{"compound": "Hf5In2C3", "space_group": "R-3m", "method": "r²SCAN", "energy above hull [meV/atom]": 0.0, "cohesive energy [eV/atom]": 6.83, "states at Fermi level [per eV per atom]": 0.21, "unenhanced Sommerfeld coefficient [mJ/(mol K²)]": 5.1, "density [g/cm³]": 11.61, "formation energy with spin-orbit coupling [eV/atom]": -0.892}
{"compound": "delta-AuSn", "space_group": "No. 194", "system": "element: Au", "method": "a learned potential, harmonic, at constant volume, on a structure that the potential relaxed and DFT didn't", "harmonic heat capacity at 298 K by a learned potential [J/(mol K)]": 48.8, "experiment": "heat capacity 49.41 J/(mol K) (298 K)"}
{"compound": "Ta2Ir2In intermetallic", "space_group": "No. 127", "method": "r²SCAN", "energy above hull [meV/atom]": 46, "cohesive energy [eV/atom]": 7.00, "states at Fermi level [per eV per atom]": 0.49, "unenhanced Sommerfeld coefficient [mJ/(mol K²)]": 5.75, "density [g/cm³]": 16.38, "formation energy with spin-orbit coupling [eV/atom]": -0.493}
{"compound": "K2MnTe2 (potassium manganese telluride)", "space_group": "No. 72", "method": "r²SCAN+rVV10", "vibrational entropy (50 K) [J/(mol K)]": 42.0, "vibrational entropy (100 K) [J/(mol K)]": 100.0, "vibrational entropy (200 K) [J/(mol K)]": 176.5, "vibrational entropy (298 K) [J/(mol K)]": 224.5, "vibrational entropy (600 K) [J/(mol K)]": 310.5, "vibrational entropy (1000 K) [J/(mol K)]": 374.0}
{"compound": "Sr3AlSn3 intermetallic", "space_group": "No. 12", "method": "r²SCAN", "energy above hull [meV/atom]": 27, "cohesive energy [eV/atom]": 3.33, "states at Fermi level [per eV per atom]": 0.25, "unenhanced Sommerfeld coefficient [mJ/(mol K²)]": 4.13, "density [g/cm³]": 4.81, "formation energy with spin-orbit coupling [eV/atom]": -0.656}
{"compound": "MgIn5 intermetallic", "space_group": "No. 65", "method": "r²SCAN", "cohesive energy [eV/atom]": 2.32, "states at Fermi level [per eV per atom]": 0.42, "unenhanced Sommerfeld coefficient [mJ/(mol K²)]": 5.88, "density [g/cm³]": 6.63}
{"compound": "FeCoZn2 intermetallic", "space_group": "No. 99", "method": "r²SCAN", "energy above hull [meV/atom]": 81, "cohesive energy [eV/atom]": 3.13, "states at Fermi level [per eV per atom]": 0.27, "unenhanced Sommerfeld coefficient [mJ/(mol K²)]": 2.56, "density [g/cm³]": 8.14}
{"compound": "MnFe3N4 (manganese iron nitride)", "space_group": "No. 25", "method": "PBEsol+DMFT", "electronic heat capacity coefficient γ [mJ/(mol K²)]": 35.944}